Calculated properties

HfPtSi (Pnma) by CHGNet 0.3.0 (machine-learned potential) (remark: doubtful: it relaxed to a cell whose proportions differ from the given one's by over 8%) => volume of the unit cell 198.2 Å³, number of formula units Z 4
PtS (P42/mmc) by PET-OMat-S (machine-learned potential) => volume of the unit cell 76.06 Å³, number of atoms in the cell 4, volume per atom 19.01 Å³
YMgNiAl3 (Cmcm) by DFT (PBE) => volume of the unit cell (Z = 4) 438.2 Å³
AsPt3Se5 (P31m) by r2SCAN meta-GGA => volume of the unit cell (9 atoms) 185.5 Å³, volume per atom 20.61 Å³
PtAg5 (P-62m) by DFT (PBEsol) => volume of the unit cell 97.98 Å³, number of atoms in the cell 6
Mg2Hg2Se3Te (P3m1) by DFT-LDA => volume of the unit cell 225.4 Å³, number of atoms in the cell 8
AgAlSe2 (P-4m2) by HSE06 hybrid DFT => volume of the unit cell (4 atoms) 99.07 Å³, volume per atom 24.77 Å³
Cu2GeS4Sr (I-42m) by rSCAN => volume of the unit cell (Z = 2) 325.9 Å³
PSnTi2 (P6_3/mmc) by r2SCAN-L => volume of the unit cell 144.9 Å³, number of atoms in the cell 8
Ag3Cu2InSn2 (Amm2) by r2SCAN meta-GGA => volume of the unit cell (Z = 2) 297.1 Å³, volume per atom 18.57 Å³
Ag3AsCsPRb2 (R3m) by PET-OMat-S (machine-learned potential) => volume of the unit cell (hexagonal axes, Z = 3) 765.0 Å³
CrGa2S4 (P-3m1) by rVV10 => volume of the unit cell (Z = 1) 145.7 Å³
Cu2P4SiSn (I-4) by BEEF-vdW => volume of the unit cell 321.3 Å³, number of formula units Z 2, volume per atom 20.08 Å³
Ga2InN3 (Cmc2_1) by PET-MAD-S 1.6 (machine-learned potential) => volume of the unit cell 302.7 Å³, number of atoms in the cell 24
CdCsF4K (I4mm) by r2SCAN meta-GGA => volume of the unit cell (Z = 2) 275.5 Å³, volume per atom 19.68 Å³
Mg2NaPd2Pt (P-3m1) by r2SCAN meta-GGA => volume of the unit cell 96.06 Å³, number of atoms in the cell 6
Al2CoCuMo2Pt2 (P-4m2) by MACE-MPA-0 (machine-learned potential) => volume of the unit cell 115.2 Å³, number of formula units Z 1
Ag (Fm-3m) by DFT (PBEsol) => volume of the unit cell (4 atoms) 66.56 Å³
RhSn2 (Fm-3m) by WC => volume of the unit cell 254.4 Å³, number of atoms in the cell 12, volume per atom 21.20 Å³
Pd2ReTi3 (P4/mmm) by DFT (PBEsol) => volume of the unit cell (6 atoms) 90.84 Å³
Ca2F6Ti (Immm) by r2SCAN+U => volume of the unit cell (Z = 2) 229.3 Å³
TeY (P-6m2) by PET-OMat-S (machine-learned potential) => volume of the unit cell (Z = 1) 59.29 Å³, volume per atom 29.65 Å³
Au4Al (P213) by r2SCAN meta-GGA => volume of the unit cell 339.7 Å³, number of formula units Z 4, volume per atom 16.98 Å³
Lu2NbO16Si4Ta (P-4m2) by DFT (PBEsol) => volume of the unit cell 257.5 Å³, number of atoms in the cell 24